DFT results

Crystal  Space group  Functional  Ratio of bulk to shear moduli (K/G)  Longitudinal sound velocity [km/s]  Sound velocity vT (shear mode) [km/s]  Debye sound velocity vD [km/s]  Characteristic Debye temperature Θ [K]  Lower limit of lattice thermal conductivity [W/m-K]
Ti₂ON₂  P1  r²SCAN  2.02  9.31  5.09  5.67  772  2.3
Cr₂BiYO₈  F222  r²SCAN+U  2.99  5.85  2.81  3.16  394  1.1